Simulation summary

Within PET-OMat-S (machine-learned potential), the Mn-Au compound MnAu5 in #65 is found to have a minimum optical phonon frequency ω_min at the Γ point (imaginary modes negative) of 56.34 1/cm.
Cu2MgSiS4 in #31 was studied in r²SCAN+SOC, where its spin splitting of the valence band equals 2 meV, its VB spin-splitting coefficient α equals 0.12 eV Å and its spin splitting of the conduction band equals 0.00 meV.
Cl replacing O (ClO) in barium gallium oxide Ba2Ga6O11 in #58 (site 4g at 0.06 0.3 0) was studied in r²SCAN with HSE06 band edges (remark: further charges may be stable), where its emission FWHM at 300 K for hole capture in charge state -1 equals 0.66 eV.
Within BEEF-vdW, Cu3AgGe2S6 in #1 (remark: doubtful: it includes the strain energy of another functional's geometry) is found to have an enthalpy of formation of -0.3 eV/atom.
Within r²SCAN+rVV10, tetragonal Cu2ZnGeSe4(001) with a cubic C(100) overlayer is found to have a shortest interatomic distance across the interface of 1.91 Å.
Within r²SCAN with HSE06 band edges, interstitial O (O_i) in gallium titanium oxide Ga4TiO8 in #12 is found to have a full width at half maximum of the emission band at 300 K for electron capture at charge -1 of 0.80 eV.
Within r2SCAN meta-GGA, the potassium platinum germanide KPt5Ge2 in #71 is found to have a resistivity × MFP, worst axis of 24.5 ×10⁻¹⁶ Ω m².
Within r2SCAN meta-GGA, the Zr-Zn-Sn compound Zr4ZnSn in #124 is found to have an average Bader volume per Zr atom of 20.1 Å^3, an average Bader volume per Zn atom of 21.8 Å^3 and an average Bader volume per Sn atom of 27.1 Å^3.
Within r2SCAN meta-GGA, the (10-10) surface of GdPdZn in P-62m (ending in half a plane of Zn over GdPdZn) is found to have a work function of 3.7 eV.
Within r2SCAN meta-GGA, Zr2N2S in P63/mmc is found to have a frequency of the strongest IR mode of 500 1/cm, an integrated molar absorption coefficient of the strongest IR band of 5389 km/mol, a sum of infrared (IR) band intensities of 8330 km/mol and a highest polar LO phonon frequency of 694 1/cm.
the barium indium bismuth oxide Ba2InBiO6 in #123 (P4/mmm order with 33% unlike pairs) was studied in GGA-PBEsol, where its volume per atom equals 15 A^3/atom.
Within PBEsol+DMFT, Ti3Au5 in P4/mmm (+1.5% shear strain between [001] and [100]) is found to have a maximum PM-phase persistent d-shell moment of 0.434 μ_B, a largest equal-time local magnetic moment of any d shell of 1.699 μ_B and a quasiparticle mass renormalisation of 1.419.